r2SCAN+rVV10 shifted to the HSE06 gap run on Ga2Te3 (Cc) finished: refractive index n (λ → ∞) = 3.11, electronic dielectric constant = 9.66, refractive index at a wavelength of 589 nm = 3.95, long-wavelength refractive-index anisotropy = 0.078, double refraction for 589 nm light = 0.453, direct absorption onset at α = 1 μm⁻¹ = 1.79 eV
rev-vdW-DF2 run on α-F2HK finished: lattice constant a = 5.656 Å, c-axis lattice parameter = 6.754 Å [measured: a = 5.67, c = 6.81 Å (tetragonal)]
r2SCAN+rVV10 run on Ba2GaZn (R3m) finished: Ga 4p orbital occupancy per atom = 3.6, mean energy of the filled gallium 4p states measured from the Fermi level = -1.56 eV
r2SCAN+rVV10 run on AsGa3SeTe2 (Cm) finished: dNN(Ga–Se) = 2.34 Å, dNN(Ga–As) = 2.44 Å, dNN(Ga–Te) = 2.61 Å
r2SCAN+U run on Ca2CrTa2O8 (P-1) finished: Néel temperature TN = 7.4 K, T_ord (mean field) = 82 K, paramagnetic Curie temperature θp = -85 K, magnon bandwidth = 7.5 meV, largest spin-wave velocity = 3.0 km/s
HSE06 run on M-type LuO4Ta (C2/c), iron-on-tantalum substitution, 1 in 4 (remark: doubtful: it includes the strain energy of another functional's geometry) finished: ΔE_sub = 8.70 eV
r2SCAN run on BiGaO3 (Pmc21), (012) surface finished: surface formation energy = 0.85 J m-2
r2SCAN run on AuRhSc2 (P4/mmm) finished: optical dielectric constant (real part, 633 nm) = -2.8, optical dielectric constant (imaginary part, 633 nm) = 7.5